DFT-r2SCAN predicts that Fe6AlSn (P4/mmm) has a CIELAB lightness of 77, a color coordinate a* of 2 and a C* (CIELAB color) of 4.

DFT-r2SCAN gives monoclinic GaInCa (C2/m) a CIELAB lightness of 82, a color coordinate a* of -2, a b* (CIELAB color) of -1 and a C* (CIELAB color) of 3.

DFT-r2SCAN predicts that monoclinic Au2Cu (C2/m) has a CIELAB lightness of 83, a color coordinate a* of 3, a b* (CIELAB color) of 10 and a C* (CIELAB color) of 11.

DFT-r2SCAN predicts that cubic Ga3RuGd (Pm-3m) has a CIELAB lightness of 78, a color coordinate a* of -4, a b* (CIELAB color) of 4 and a C* (CIELAB color) of 5.

DFT-r2SCAN gives orthorhombic InIr2Sr2 (Immm) a CIELAB lightness of 75, a color coordinate a* of -1, a b* (CIELAB color) of 8 and a C* (CIELAB color) of 8.

DFT-r2SCAN predicts that monoclinic In5Pt2Y4 (P2/m) has a CIELAB lightness of 78, a color coordinate a* of 0.00, a b* (CIELAB color) of 5 and a C* (CIELAB color) of 5.

DFT-r2SCAN predicts that orthorhombic InSc2Se4 (Cmcm) has a CIELAB lightness of 65, a color coordinate a* of 0.00, a b* (CIELAB color) of -6 and a C* (CIELAB color) of 6.

DFT-r2SCAN predicts that tetragonal PdRh3Ca2Sb4 (P-4m2) has a CIELAB lightness of 73, a color coordinate a* of 0.00, a b* (CIELAB color) of 15 and a C* (CIELAB color) of 15.

DFT-r2SCAN gives hexagonal Mn3Ge a CIELAB lightness of 76, a color coordinate a* of 1, a b* (CIELAB color) of 2 and a C* (CIELAB color) of 2.

DFT-r2SCAN predicts that tetragonal Zn5CuTi2 (I4/mmm) has a CIELAB lightness of 78, a color coordinate a* of -1, a b* (CIELAB color) of 1 and a C* (CIELAB color) of 2.

DFT-r2SCAN gives Ba2Ag6AuZn (C2/m) a CIELAB lightness of 84, a color coordinate a* of 0.00, a b* (CIELAB color) of 6 and a C* (CIELAB color) of 6.

DFT-r2SCAN gives Li5HgCd4 (P4/mmm) a CIELAB lightness of 92, a color coordinate a* of -1, a b* (CIELAB color) of -2 and a C* (CIELAB color) of 3.

DFT-r2SCAN gives tetragonal ZnCuSc2 (P4/mmm) a CIELAB lightness of 70, a color coordinate a* of 4, a b* (CIELAB color) of 0.00 and a C* (CIELAB color) of 4.

DFT-r2SCAN gives rhombohedral PtCoFe6 (R-3m) a CIELAB lightness of 80, a color coordinate a* of -1, a b* (CIELAB color) of 2 and a C* (CIELAB color) of 2.

DFT-r2SCAN gives orthorhombic CuY2Ge3 (Fmmm) a CIELAB lightness of 79, a color coordinate a* of 0.00, a b* (CIELAB color) of 5 and a C* (CIELAB color) of 5.

DFT-r2SCAN gives tetragonal FeZr2Ge2 (P4/mbm) a CIELAB lightness of 73, a color coordinate a* of 1, a b* (CIELAB color) of 4 and a C* (CIELAB color) of 4.